Q: What does HISS give for ordered Y3HgAl0.5In1.5 [No. 107]?
A: The unit cell volume (24 atoms) is 616.8 Å³.

Q: What does r2SCAN give for FeRhGe [No. 216]?
A: The unit cell volume is 190.4 Å³, the number of formula units Z is 4 and the volume per atom is 15.87 Å³.

Task: estimate the r2SCAN result for SrAu4Sb [No. 216].
Answer: unit cell volume (24 atoms) 520.0 Å³

Q: What does r²SCAN+D3(BJ) give for beryllium sulfide [No. 164]?
A: The unit cell volume (4 atoms) is 62.34 Å³.

Q: What does r2SCAN give for YMgRh2 [No. 123]?
A: The unit cell volume (Z = 1) is 69.36 Å³.

Task: estimate the PET-OMat-S (machine-learned potential) result for YScB4 [No. 191].
Answer: unit cell volume 66.20 Å³ and number of formula units Z 1

Task: estimate the PBEsol result for Cd2SSe [Cm].
Answer: unit cell volume 635.6 Å³, number of atoms in the cell 24 and volume per atom 26.49 Å³

Q: What does PBE give for Y2Al3N5 [No. 71]?
A: The unit cell volume (20 atoms) is 227.7 Å³.